According to hybrid DFT (HSE06), PbIBr in Pnma has a calculated E_g (direct) of 3.66 eV.
At the DFT (PBE) level, Cd₂BP₅ in I-4, #82 shows a calculated energy gap of 0.88 eV.
At the DFT (PBE) level, AlB2-type titanium diboride in P6/mmm, #191 ((0001) in-plane biaxial strain of +1%) shows a density of states N(E) averaged over approximately E_F ± 0.2 eV of 0.136 states/eV per atom, an unscreened plasma energy averaged over polarisation directions of 3.382 eV, an unscreened plasma frequency along c of 3.201 eV, a ρ_0λ averaged over transport directions of 24.64 10⁻¹⁶ Ω m², a ρλ perpendicular to the c-axis of 23.07 10⁻¹⁶ Ω m² and a ρ_0 × λ (∥ c) of 28.50 10⁻¹⁶ Ω m².
According to DFT (PBEsol), MgZn2Se3 in I-4m2 (on the lattice of MgZn2S3) has a frequency of the lowest Γ-point optical mode (negative values denote imaginary frequencies) of 24.66 cm-1, an average high-frequency dielectric constant of 6.276, a direction-averaged n(0) of 2.505 and a signed birefringence (n_ε − n_ω) of -0.034.